First-principles data

In₂Sn₆Sr (No. 65) by r2SCAN → number of electrons in occupied 5s states per In atom 1.5, band center ε_5s − E_F of occupied In states -4.23 eV, number of electrons in occupied 5p states per In atom 1.5, band center ε_5p − E_F of occupied In states -4.11 eV, number of electrons in occupied 5s states per Sn atom 1.6, band center ε_5s − E_F of occupied Sn states -6.95 eV
Co3Si2O5(OH)4 (P31m) by r2SCAN+U+rVV10 → number of electrons in occupied 2p states per O atom 5.2, O 2p-band center vs. VBM (occupied states) -4.66 eV
Ba5Hg2Sb4O2 (C2/m) by r2SCAN+rVV10 → number of electrons in occupied 5p states per Sb atom 4.3, band center ε_5p − E_F of occupied Sb states -1.93 eV, number of electrons in occupied 2p states per O atom 5.3, band center ε_2p − E_F of occupied O states -2.36 eV
Ag₂NbO₆P (No. 12) by r2SCAN → number of electrons in occupied 2p states per O atom 4.9, O 2p-band center vs. VBM (occupied states) -3.58 eV
Br₄CsPdRb (No. 47) by r2SCAN+rVV10 → number of electrons in occupied 5p states per Cs atom 6.0, Cs 5p-band center vs. VBM (occupied states) -6.92 eV, number of electrons in occupied 4p states per Rb atom 6.0, Rb 4p-band center vs. VBM (occupied states) -9.49 eV, number of electrons in occupied 4d states per Pd atom 8.9, Pd 4d-band center vs. VBM (occupied states) -1.40 eV
C₁₀H₁₈MnN₂O₈ (No. 14) by r2SCAN+rVV10 → number of electrons in occupied 2p states per N atom 2.9, N 2p-band center vs. VBM (occupied states) -6.07 eV, number of electrons in occupied 1s states per H atom 0.6, H 1s-band center vs. VBM (occupied states) -7.17 eV, number of electrons in occupied 3d states per Mn atom 5.2, Mn 3d-band center vs. VBM (occupied states) -1.68 eV
IrPdZn₄ (No. 12) by r2SCAN → number of electrons in occupied 5d states per Ir atom 8.6, band center ε_5d − E_F of occupied Ir states -2.55 eV, number of electrons in occupied 4d states per Pd atom 9.6, band center ε_4d − E_F of occupied Pd states -3.35 eV, number of electrons in occupied 3d states per Zn atom 10, band center ε_3d − E_F of occupied Zn states -7.59 eV
Co₃NiP₄ (No. 6) by r2SCAN → number of electrons in occupied 3d states per Co atom 8.0, band center ε_3d − E_F of occupied Co states -2.73 eV, number of electrons in occupied 3d states per Ni atom 8.8, band center ε_3d − E_F of occupied Ni states -3.23 eV, number of electrons in occupied 3p states per P atom 3.6, band center ε_3p − E_F of occupied P states -5.52 eV
AsSeSn₃Te (No. 11) by r2SCAN+rVV10 → number of electrons in occupied 5s states per Sn atom 1.8, band center ε_5s − E_F of occupied Sn states -6.38 eV, number of electrons in occupied 5p states per Sn atom 1.9, number of electrons in occupied 4s states per As atom 1.7, band center ε_4s − E_F of occupied As states -10.86 eV, number of electrons in occupied 4p states per As atom 3.6
CGaTaTi (No. 186) by r2SCAN → number of electrons in occupied 4p states per Ga atom 2.3, band center ε_4p − E_F of occupied Ga states -3.06 eV, number of electrons in occupied 2p states per C atom 3.3, band center ε_2p − E_F of occupied C states -4.38 eV
CrHfP (No. 62) by r2SCAN → number of electrons in occupied 5d states per Hf atom 3.3, band center ε_5d − E_F of occupied Hf states -3.08 eV, number of electrons in occupied 3d states per Cr atom 5.2, band center ε_3d − E_F of occupied Cr states -2.37 eV, number of electrons in occupied 3p states per P atom 3.7, band center ε_3p − E_F of occupied P states -5.09 eV
CFe₂SiZr (No. 63) by r2SCAN → number of electrons in occupied 4d states per Zr atom 3.0, band center ε_4d − E_F of occupied Zr states -3.23 eV, number of electrons in occupied 3d states per Fe atom 6.8, band center ε_3d − E_F of occupied Fe states -2.83 eV, number of electrons in occupied 3p states per Si atom 3.1, band center ε_3p − E_F of occupied Si states -4.05 eV
As₃GeNi₄Y₂ (No. 115) by r2SCAN → number of electrons in occupied 4p states per Ge atom 2.9, band center ε_4p − E_F of occupied Ge states -4.11 eV, number of electrons in occupied 4s states per As atom 1.6, band center ε_4s − E_F of occupied As states -12.20 eV, number of electrons in occupied 4p states per As atom 3.8, band center ε_4p − E_F of occupied As states -4.57 eV
VWFe2 (P4/mmm) by r2SCAN → number of electrons in occupied 3d states per V atom 3.9, band center ε_3d − E_F of occupied V states -2.23 eV, number of electrons in occupied 5d states per W atom 5.1, band center ε_5d − E_F of occupied W states -2.68 eV, number of electrons in occupied 3d states per Fe atom 6.7, band center ε_3d − E_F of occupied Fe states -2.80 eV
Pd₄Sb (No. 65) by r2SCAN → number of electrons in occupied 4d states per Pd atom 9.4, band center ε_4d − E_F of occupied Pd states -2.74 eV, number of electrons in occupied 5s states per Sb atom 1.5, band center ε_5s − E_F of occupied Sb states -10.35 eV, number of electrons in occupied 5p states per Sb atom 3.1, band center ε_5p − E_F of occupied Sb states -4.48 eV
B₄OsYb (No. 55) by r2SCAN → number of electrons in occupied 5d states per Yb atom 2.0, band center ε_5d − E_F of occupied Yb states -5.23 eV, number of electrons in occupied 4f states per Yb atom 13.5, band center ε_4f − E_F of occupied Yb states -0.69 eV, number of electrons in occupied 5d states per Os atom 6.6, band center ε_5d − E_F of occupied Os states -3.75 eV